DFT results

At the r2SCAN+rVV10 level, C$_{20}$H$_{12}$F$_4$N$_2$ [P2$_1$/c] shows a per-atom electron population of the occupied F(2p) states of 5.2 and a centroid of the occupied F 2p PDOS (E$_{VBM}$ = 0) of -6.42 eV.

At the r2SCAN meta-GGA level, Ta$_4$GaAlB$_2$ [P-6m2] shows a per-atom electron population of the occupied Ta(5d) states of 3.9, an occupied Ta 5d band center relative to the Fermi level of -2.76 eV, a per-atom electron population of the occupied Ga(4s) states of 1.2, an occupied Ga 4s band center relative to the Fermi level of -6.34 eV, a per-atom electron population of the occupied Ga(4p) states of 2.2 and an occupied Ga 4p band center relative to the Fermi level of -2.94 eV.

According to r2SCAN meta-GGA, Ti$_2$Fe$_3$Sn [P6$_3$/mmc] has a per-atom electron population of the occupied Sn(5p) states of 3.4 and an occupied Sn 5p band center relative to the Fermi level of -3.78 eV.

At the r2SCAN+U level, Ca$_2$NiTe$_4$O$_{10}$Cl$_2$ [P-1] shows a per-atom electron population of the occupied Cl(3p) states of 5.7, a centroid of the occupied Cl 3p PDOS (E$_{VBM}$ = 0) of -1.51 eV, a per-atom electron population of the occupied O(2p) states of 5.1 and a centroid of the occupied O 2p PDOS (E$_{VBM}$ = 0) of -2.84 eV.

At the r2SCAN meta-GGA level, CrSiPO [P4/nmm] shows a per-atom electron population of the occupied O(2p) states of 5.1 and an occupied O 2p band center relative to the Fermi level of -5.29 eV.

At the r2SCAN meta-GGA level, Hf$_2$GaN [P6$_3$/mmc] shows a per-atom electron population of the occupied Hf(5d) states of 2.8, an occupied Hf 5d band center relative to the Fermi level of -3.23 eV, a per-atom electron population of the occupied Ga(4s) states of 1.1, an occupied Ga 4s band center relative to the Fermi level of -6.55 eV, a per-atom electron population of the occupied Ga(4p) states of 2.2 and an occupied Ga 4p band center relative to the Fermi level of -2.89 eV.

At the r2SCAN+rVV10 level, SnSeCl [P-1] shows a per-atom electron population of the occupied Sn(5s) states of 1.6, a centroid of the occupied Sn 5s PDOS (E$_{VBM}$ = 0) of -6.20 eV, a per-atom electron population of the occupied Sn(5p) states of 1.7, a per-atom electron population of the occupied Se(4p) states of 4.4, a centroid of the occupied Se 4p PDOS (E$_{VBM}$ = 0) of -2.33 eV and a per-atom electron population of the occupied Cl(3p) states of 5.4.

At the r2SCAN meta-GGA level, Tl$_2$Pb$_7$ [P-31m] shows a per-atom electron population of the occupied Tl(6s) states of 1.7, an occupied Tl 6s band center relative to the Fermi level of -5.65 eV, a per-atom electron population of the occupied Tl(6p) states of 1.5, an occupied Tl 6p band center relative to the Fermi level of -3.63 eV, a per-atom electron population of the occupied Pb(6s) states of 1.8 and an occupied Pb 6s band center relative to the Fermi level of -8.20 eV.

At the r2SCAN meta-GGA level, Sc$_2$IrGa [P4/mmm] shows a per-atom electron population of the occupied Sc(3d) states of 1.9, an occupied Sc 3d band center relative to the Fermi level of -2.63 eV, a per-atom electron population of the occupied Ir(5d) states of 8.1, an occupied Ir 5d band center relative to the Fermi level of -3.21 eV, a per-atom electron population of the occupied Ga(4s) states of 1.2 and an occupied Ga 4s band center relative to the Fermi level of -6.73 eV.

According to r2SCAN+rVV10, I-copper tungsten sulfide has a per-atom electron population of the occupied Cu(3d) states of 9.6, a centroid of the occupied Cu 3d PDOS (E$_{VBM}$ = 0) of -2.47 eV, a per-atom electron population of the occupied W(5d) states of 4.8, a per-atom electron population of the occupied S(3p) states of 4.5 and a centroid of the occupied S 3p PDOS (E$_{VBM}$ = 0) of -3.36 eV.

At the r2SCAN meta-GGA level, Sr$_2$Ag$_5$Sn$_3$ [Ibam] shows a per-atom electron population of the occupied Ag(4d) states of 9.8, an occupied Ag 4d band center relative to the Fermi level of -4.98 eV, a per-atom electron population of the occupied Sn(5s) states of 1.6, an occupied Sn 5s band center relative to the Fermi level of -7.36 eV, a per-atom electron population of the occupied Sn(5p) states of 3.5 and an occupied Sn 5p band center relative to the Fermi level of -2.31 eV.

At the r2SCAN meta-GGA level, Sc$_2$AgGa$_2$ [C2/m] shows a per-atom electron population of the occupied Sc(3d) states of 1.7, an occupied Sc 3d band center relative to the Fermi level of -1.55 eV, a per-atom electron population of the occupied Ag(4d) states of 9.7, an occupied Ag 4d band center relative to the Fermi level of -5.50 eV, a per-atom electron population of the occupied Ga(4s) states of 1.2 and an occupied Ga 4s band center relative to the Fermi level of -6.57 eV.

At the r2SCAN meta-GGA level, LaMgGa [P-62m] shows a per-atom electron population of the occupied Ga(4p) states of 2.8 and an occupied Ga 4p band center relative to the Fermi level of -1.57 eV.

According to r2SCAN+rVV10, GeTeSe [P1] has a per-atom electron population of the occupied Ge(4s) states of 1.4, a centroid of the occupied Ge 4s PDOS (E$_{VBM}$ = 0) of -9.72 eV, a per-atom electron population of the occupied Ge(4p) states of 2.4, a per-atom electron population of the occupied Te(5s) states of 1.8, a centroid of the occupied Te 5s PDOS (E$_{VBM}$ = 0) of -11.11 eV and a per-atom electron population of the occupied Te(5p) states of 4.1.

At the r2SCAN+U+rVV10 level, Cs$_2$MnGeBr$_6$ [Fm-3m] shows a per-atom electron population of the occupied Cs(5p) states of 6.0, a centroid of the occupied Cs 5p PDOS (E$_{VBM}$ = 0) of -7.38 eV, a per-atom electron population of the occupied Mn(3d) states of 5.2, a centroid of the occupied Mn 3d PDOS (E$_{VBM}$ = 0) of -3.77 eV, a per-atom electron population of the occupied Ge(4s) states of 1.9 and a centroid of the occupied Ge 4s PDOS (E$_{VBM}$ = 0) of -6.35 eV.

At the r2SCAN meta-GGA level, KYTi$_2$O$_6$ [C2/c] shows a per-atom electron population of the occupied K(3p) states of 6.0, a centroid of the occupied K 3p PDOS (E$_{VBM}$ = 0) of -10.86 eV, a per-atom electron population of the occupied Y(4d) states of 1.2, a centroid of the occupied Y 4d PDOS (E$_{VBM}$ = 0) of -2.12 eV, a per-atom electron population of the occupied Ti(3d) states of 2.1 and a centroid of the occupied Ti 3d PDOS (E$_{VBM}$ = 0) of -2.31 eV.

According to r2SCAN+U+rVV10, LiTl$_2$VBr$_6$ [P-1] has a per-atom electron population of the occupied Tl(6s) states of 2.0, a centroid of the occupied Tl 6s PDOS (E$_{VBM}$ = 0) of -3.60 eV, a per-atom electron population of the occupied Tl(6p) states of 0.8, a per-atom electron population of the occupied V(3d) states of 3.5, a centroid of the occupied V 3d PDOS (E$_{VBM}$ = 0) of -1.63 eV and a per-atom electron population of the occupied Br(4p) states of 5.4.

At the r2SCAN+U level, MnRhTiO$_6$ [P-31c] shows a per-atom electron population of the occupied Mn(3d) states of 4.8, an occupied Mn 3d band center relative to the Fermi level of -4.71 eV, a per-atom electron population of the occupied Rh(4d) states of 7.0, an occupied Rh 4d band center relative to the Fermi level of -3.64 eV, a per-atom electron population of the occupied Ti(3d) states of 1.9 and an occupied Ti 3d band center relative to the Fermi level of -4.18 eV.

At the r2SCAN meta-GGA level, Gd$_3$TaO$_7$ [P-1] shows a per-atom electron population of the occupied O(2p) states of 4.9 and a centroid of the occupied O 2p PDOS (E$_{VBM}$ = 0) of -2.13 eV.

According to r2SCAN meta-GGA, YRh$_2$IrGa$_4$ [R-3m] has a per-atom electron population of the occupied Ga(4s) states of 1.1, an occupied Ga 4s band center relative to the Fermi level of -7.31 eV, a per-atom electron population of the occupied Ga(4p) states of 2.1 and an occupied Ga 4p band center relative to the Fermi level of -3.89 eV.

At the r2SCAN meta-GGA level, Ni$_6$Cu$_5$In [P2/m] shows a per-atom electron population of the occupied Ni(3d) states of 8.9, an occupied Ni 3d band center relative to the Fermi level of -1.44 eV, a per-atom electron population of the occupied Cu(3d) states of 9.7, an occupied Cu 3d band center relative to the Fermi level of -2.87 eV, a per-atom electron population of the occupied In(5s) states of 1.3 and an occupied In 5s band center relative to the Fermi level of -6.92 eV.

At the r2SCAN meta-GGA level, TaNbIn [I4mm] shows a per-atom electron population of the occupied Ta(5d) states of 3.9, an occupied Ta 5d band center relative to the Fermi level of -1.68 eV, a per-atom electron population of the occupied Nb(4d) states of 4.3, an occupied Nb 4d band center relative to the Fermi level of -1.68 eV, a per-atom electron population of the occupied In(5s) states of 1.0 and an occupied In 5s band center relative to the Fermi level of -6.24 eV.

At the r2SCAN meta-GGA level, Ca$_8$InAl$_2$ [Immm] shows a per-atom electron population of the occupied In(5s) states of 1.6, an occupied In 5s band center relative to the Fermi level of -5.29 eV, a per-atom electron population of the occupied In(5p) states of 4.0, an occupied In 5p band center relative to the Fermi level of -1.23 eV, a per-atom electron population of the occupied Al(3p) states of 3.9 and an occupied Al 3p band center relative to the Fermi level of -1.19 eV.

According to r2SCAN meta-GGA, NbRh5 [Cmmm] has a per-atom electron population of the occupied Nb(4d) states of 4.0, an occupied Nb 4d band center relative to the Fermi level of -3.22 eV, a per-atom electron population of the occupied Rh(4d) states of 8.2 and an occupied Rh 4d band center relative to the Fermi level of -2.92 eV.

At the r2SCAN meta-GGA level, TaZnGaAl [I-4m2] shows a per-atom electron population of the occupied Ta(5d) states of 4.5, an occupied Ta 5d band center relative to the Fermi level of -2.07 eV, a per-atom electron population of the occupied Zn(3d) states of 9.9, an occupied Zn 3d band center relative to the Fermi level of -7.31 eV, a per-atom electron population of the occupied Ga(4s) states of 1.1 and an occupied Ga 4s band center relative to the Fermi level of -6.72 eV.

At the r2SCAN meta-GGA level, BaPd4BiAs2 [P4/mmm] shows a per-atom electron population of the occupied Bi(6p) states of 3.1, an occupied Bi 6p band center relative to the Fermi level of -3.79 eV, a per-atom electron population of the occupied As(4s) states of 1.7, an occupied As 4s band center relative to the Fermi level of -11.32 eV, a per-atom electron population of the occupied As(4p) states of 3.9 and an occupied As 4p band center relative to the Fermi level of -3.35 eV.

At the r2SCAN+rVV10 level, C12H12Cl3NO2 [P-1] shows a per-atom electron population of the occupied N(2p) states of 3.3, a centroid of the occupied N 2p PDOS (E$_{VBM}$ = 0) of -5.29 eV, a per-atom electron population of the occupied Cl(3p) states of 5.0 and a centroid of the occupied Cl 3p PDOS (E$_{VBM}$ = 0) of -3.78 eV.

According to r2SCAN+rVV10, CaAu$_2$BiSb [P2$_1$/m] has a per-atom electron population of the occupied Sb(5s) states of 1.8, an occupied Sb 5s band center relative to the Fermi level of -10.00 eV, a per-atom electron population of the occupied Sb(5p) states of 4.1 and an occupied Sb 5p band center relative to the Fermi level of -3.47 eV.

According to r2SCAN+rVV10, C$_3$H$_5$NS$_2$ [P-1] has a per-atom electron population of the occupied C(2p) states of 2.7, a centroid of the occupied C 2p PDOS (E$_{VBM}$ = 0) of -5.70 eV, a per-atom electron population of the occupied H(1s) states of 0.6, a centroid of the occupied H 1s PDOS (E$_{VBM}$ = 0) of -6.40 eV, a per-atom electron population of the occupied N(2p) states of 3.6 and a centroid of the occupied N 2p PDOS (E$_{VBM}$ = 0) of -6.29 eV.

At the r2SCAN meta-GGA level, Rh$_2$WIn [P4/mmm] shows a per-atom electron population of the occupied In(5p) states of 2.2 and an occupied In 5p band center relative to the Fermi level of -4.31 eV.

According to r2SCAN meta-GGA, ScCuSi2 [Cmcm] has a per-atom electron population of the occupied Sc(3d) states of 2.0, an occupied Sc 3d band center relative to the Fermi level of -2.54 eV, a per-atom electron population of the occupied Cu(3d) states of 9.7, an occupied Cu 3d band center relative to the Fermi level of -4.41 eV, a per-atom electron population of the occupied Si(3p) states of 3.2 and an occupied Si 3p band center relative to the Fermi level of -4.60 eV.

At the r2SCAN+rVV10 level, CeMgI$_6$ [P-31m] shows a per-atom electron population of the occupied Ce(5d) states of 2.2, a per-atom electron population of the occupied Ce(4f) states of 1.1, a centroid of the occupied Ce 4f PDOS (E$_{VBM}$ = 0) of -0.86 eV, a per-atom electron population of the occupied I(5p) states of 5.3 and a centroid of the occupied I 5p PDOS (E$_{VBM}$ = 0) of -1.53 eV.